| crystal | space group | functional | result |
|---|---|---|---|
| RbNaPtS<sub>2</sub> | Cmc2<sub>1</sub> | DFT (r2SCAN) | unit cell volume (20 atoms) 479.2 Å³ |
| Y<sub>3</sub>Pt<sub>2</sub>Sn<sub>3</sub> | P-62m | DFT (r2SCAN) | unit cell volume 187.8 Å³; number of formula units Z 1 |
| Sr<sub>3</sub>Ca<sub>3</sub>TiS<sub>8</sub> | R-3m | r²SCAN+rVV10 | volume of the conventional unit cell (hexagonal axes) 1140 Å³; number of formula units Z 3 |
| Ag<sub>6</sub>CdAl | P4/mmm | PET-OMat-S (machine-learned potential) | cell volume 142.8 Å³; number of atoms in the cell 8 |
| CsSc<sub>21</sub>As<sub>18</sub>Te<sub>6</sub> | P-31m | r²SCAN+rVV10 | volume of the unit cell (46 atoms) 1119 Å³ |
| GaP | P6<sub>3</sub>/mmc | rSCAN | conventional cell volume 67.73 Å³; number of formula units Z 2 |
| MgAlH<sub>5</sub> | C222<sub>1</sub> | r²SCAN+rVV10 | volume of the conventional unit cell (Z = 4) 247.0 Å³ |
| UAl<sub>4</sub> | I4/mmm | DFT (r2SCAN) | unit cell volume 196.0 Å³; number of formula units Z 2 |
| LuAuGe | P6<sub>3</sub>mc | MACE-MPA-0 (machine-learned potential) | volume of the conventional unit cell (Z = 2) 121.5 Å³ |
| TlAsF6 | Fm-3m | DFT (r2SCAN) | conventional cell volume 745.0 Å³; number of atoms in the cell 32 |
| BAlN2 | P3m1 | PBE+rVV10L | cell volume V (4 atoms) 33.26 Å³; volume per atom 8.314 Å³ |
| CoRu3 | C2/m | MACE-MPA-0 (machine-learned potential) | cell volume V 106.3 Å³; number of atoms in the cell 8 |